Calculated properties

[r²SCAN] Eu4Mg3H14 (P-62m): Vzz at the Mg nucleus = 1.49 ×10²¹ V/m², electric field gradient asymmetry η at the magnesium nucleus = 0.14, Mg quadrupolar coupling constant CQ (absolute value) = 7.19 MHz, position of the highest-frequency peak in the magnesium NQR spectrum = 2.15 MHz
[PBEsol] tin germanide SnGe (No. 166): DOS within ~0.2 eV of EF = 0.181 states/eV per atom, Fermi-surface average of vF = 5.172 10⁵ m/s
[r²SCAN] Ag2Cr2SbS6 (No. 12): magnetic moment = 0.00 μB per atom
[r2SCAN+U] rubidium neptunium oxide Rb2NpO4 (No. 139): per-atom electron population of the occupied Rb(4p) states = 5.9, occupied Rb 4p band center relative to the valence band maximum = -9.56 eV, per-atom electron population of the occupied Np(6d) states = 1.7, occupied Np 6d band center relative to the valence band maximum = -3.07 eV, per-atom electron population of the occupied Np(5f) states = 3.6, occupied Np 5f band center relative to the valence band maximum = -1.39 eV
[r²SCAN] erbium nickel silicide ErNi2Si2 (No. 139): spectral width of the indefinite-permittivity range = 0.00 eV, average interband ε₂ between 800 and 2500 nm = 28
[HSE06] NaAgPdSe2 (Cmc21): theoretical min. direct gap = 1.41 eV, theoretical band gap with SOC = 0.52 eV
[r²SCAN] magnesium zinc sulfide MgZnS2 (No. 160): closest Zn–S contact distance = 2.33 Å, closest Mg–S contact distance = 2.41 Å
[r²SCAN] V3GeC (No. 63): maximum phonon energy = 90 meV